Calculated properties

amorphous Si65Al18B17 oxynitride with 64% N; r²SCAN+rVV10 (remark: a learned potential made the glass); density ρ: 2.865 g/cc; modulus of elasticity in tension: 193.471 GPa; mean coordination of the cations: 3.892; mean nearest-neighbour bond distance: 1.704 Å; ΔEf: -1.682 eV per atom
barite-type calcium sulfate (space group No. 62); DFT-r2SCAN; density ρ: 3.20 g/cc; vs expt.: CaSO4 (anhydrite, Cmcm): density = 2.963 g/cm³ (single crystal, 298 K)
CsAlTe₂ (space group No. 140); r²SCAN+rVV10; density ρ: 4.72 g/cc; formation energy ΔEcp relative to the most competing phases: 20 meV/atom; E_coh: 3.36 eV per atom
TiNb₃Te₃I₅ (space group No. 8); r²SCAN+rVV10; density ρ: 6.20 g/cc; formation energy ΔEcp relative to the most competing phases: 39 meV/atom; E_coh: 4.01 eV per atom
non-crystalline Sb₃₆Se₃₃Te₃₁; r²SCAN+rVV10 (remark: a learned potential made the glass); density ρ: 5.54 g/cc
Fe₂IrBe (space group No. 131); DFT-r2SCAN; density ρ: 11.12 g/cc; formation energy ΔEcp relative to the most competing phases: 99 meV/atom; E_coh: 5.28 eV per atom; D(EF): 0.38 per eV per atom
kesterite-type Ag₂ZnGeS₄; DFT-r2SCAN; density ρ: 4.65 g/cc; formation energy ΔEcp relative to the most competing phases: -18 meV/atom; vs expt.: Ag2ZnGeS4 (tetragonal): density = 4.6799 g/cm³ (calculated from X-ray cell)
Sr3CoPtO6 (space group R-3c); DFT-PBEsol; density ρ: 6.976 g/cc; mean nearest-neighbour distance: 2.143 Å; a-axis lattice constant: 9.485 Å; lattice parameter c: 11.23 Å; average distance from the Co site to its 4 nearest neighbors: 2.167 Å
PuRh₃B₂ (space group No. 191); DFT-r2SCAN; density ρ: 12 g/cc
Sr2ZnScO5 (space group Cmc21); DFT-r2SCAN; density ρ: 5.07 g/cc
amorphous Zn75Sn16Zr9 oxide; r²SCAN+rVV10 (remark: a learned potential made the glass); density ρ: 5.914 g/cc; modulus of elasticity in tension: 107.194 GPa; mean coordination of the cations: 4.723; mean nearest-neighbour bond distance: 2.024 Å; ΔEf: -1.850 eV per atom
non-crystalline 69.5ZnO–23.5SnO₂–7Al₂O₃ (mol%); r²SCAN+rVV10 (remark: a learned potential made the glass); density ρ: 5.610 g/cc; modulus of elasticity in tension: 106.204 GPa; mean coordination of the cations: 4.678; mean nearest-neighbour bond distance: 1.992 Å; ΔEf: -1.851 eV per atom